DFT results

| Crystal | Space group | Theory | Result |
|---|---|---|---|
| O8 Rb2 Se2 Sr1 | #166 | DFT (r2SCAN) | unit cell volume (hexagonal axes) 631.8 Å³; number of atoms in the cell 39 |
| Ca8 Rh1 | #225 | DFT-PBEsol | unit cell volume 1335 Å³; number of formula units Z 4 |